Simulation summary

ZrNbCo4Si4 [C2/m] | DFT (PBEsol) | cell volume: 256.1 Å³ | number of formula units Z: 2 | volume per atom: 12.81 Å³
Ba2PdAu [P21/m] | r2SCAN meta-GGA | cell volume (Z = 2): 258.4 Å³
Li2NbSe2 [P-4m2] | rSCAN | cell volume (5 atoms): 102.4 Å³ | volume per atom: 20.48 Å³
Ca2PoTe [P4/mmm] | r2SCAN meta-GGA | cell volume: 134.8 Å³ | number of atoms in the cell: 4 | volume per atom: 33.70 Å³